Calculated properties

Ti3AlB (Pm-3m, cubic)
functional: PBE
unit cell volume: 77.82 Å³
number of formula units Z: 1
volume per atom: 15.56 Å³

Ru2GaGe (Fm-3m, cubic)
functional: PBEsol
unit cell volume: 214.0 Å³
number of atoms in the cell: 16
volume per atom: 13.37 Å³

orthorhombic perovskite NaOsO3
functional: r2SCAN
unit cell volume (20 atoms): 214.8 Å³
volume per atom: 10.74 Å³

Sr2Bi2S5 (P-3m1, trigonal)
functional: vdW-DF-cx
unit cell volume: 235.7 Å³
number of formula units Z: 1

La2Ni2Al (Immm, orthorhombic)
functional: r2SCAN
unit cell volume (Z = 2): 208.5 Å³
volume per atom: 20.85 Å³

La2SiN2S2 (P-1, triclinic)
functional: r²SCAN+rVV10
unit cell volume: 584.9 Å³
number of formula units Z: 4
volume per atom: 20.89 Å³

AuPdSb (P213, cubic)
functional: HSE06
unit cell volume: 248.2 Å³
number of atoms in the cell: 12

MgTiPtIr (F-43m, cubic)
functional: WC
unit cell volume (Z = 4): 240.2 Å³
volume per atom: 15.01 Å³